Simulation summary

[r2SCAN with HSE06 band edges] rhombohedral RbLuO2 in R-3m, no. 166, Ba_Rb defect, in the growth limit that most favours this defect (remark: further charges may be stable): formation energy with the Fermi level at midgap = 0.05 eV
[hybrid DFT (HSE06)] wurtzite GaAs in P6_3mc, no. 186: calculated min. direct gap = 1.341 eV, hole eff. mass (directional harmonic avg.) = 0.163 m0 [expt.: GaAs (F-43m): band gap 1.43 eV (bulk); GaAs (phase not stated): hole mass 0.082 m_e (4 K)]
[r2SCAN+rVV10 with HSE06 band edges] 1L-InOBr/1L-GeS: conduction band discontinuity ΔEc (positive if higher in InOBr) = -1.20 eV
[DFT (r2SCAN)] MgZn7Ge4O16 in P2/m: total magnetic moment per atom = 0.00 μB/atom